1. amorphous C70Si30 at 2.154 g/cm³: r2SCAN+rVV10 (remark: a learned potential made the glass) harmonic vibrational heat capacity per unit mass at 500 K 1.08 J/g·K, harmonic vibrational heat capacity per unit mass at 600 K 1.17 J/g·K
2. MnP2 (Pnnm): r²SCAN stiffness coefficient c11 345 GPa, stiffness coefficient c12 53.2 GPa, stiffness coefficient c13 68.4 GPa, stiffness coefficient c22 379 GPa, stiffness coefficient c23 4.4 GPa, stiffness coefficient c33 153 GPa
3. K2Pd2Tl (R-3m, No. 166): r2SCAN+rVV10 size of the Pd NMR quadrupolar coupling CQ 91.0 MHz, highest pure quadrupole resonance frequency of palladium 27.3 MHz, main component Vzz of the EFG tensor at Tl 49.8 ×10²¹ V/m², ηQ(Tl) 0.00
4. MnPd2 (Pnma, No. 62), double counting: fixed, kelvin: 600: r2SCAN+DMFT at 600 K with a fixed double counting relative DMFT spectral weight of the magnetic ions at the poorer gap edge (taken as 0 for no gap or a gap set by a wide band) 0.00 %
5. Ag2CuY8 (Cm, No. 8): r²SCAN Drude plasma frequency 1.84 eV, root mean square (RMS) electron velocity on the Fermi surface 2.23 ×10⁵ m/s, product of electrical resistivity ρ and carrier mean free path λ 34.8 ×10⁻¹⁶ Ω m², minimum unscreened plasma frequency 1.34 eV, largest principal plasma frequency 2.40 eV, electrical resistivity times electron mean free path (ρ·λ) for transport along the best axis 23.4 ×10⁻¹⁶ Ω m²
6. melt-quenched amorphous B–Si–La–O (25.6 at.% B, 8.8 at.% Si, 3.8 at.% La and 61.8 at.% O): r²SCAN (remark: a learned potential made the glass) static dielectric constant ε0 5.465
7. Fe2O9S2 (C2/m, No. 12): r2SCAN+U bulk-to-shear modulus ratio 1.60, longitudinal wave velocity 5.53 km s⁻¹, transverse speed of sound 3.23 km s⁻¹, mean sound speed 3.59 km s⁻¹, Debye temperature 467 K, minimum phonon thermal conductivity 1.3 W/(m·K)
8. AlCMn2 (P63/mmc, No. 194): r²SCAN bulk modulus B0 166 GPa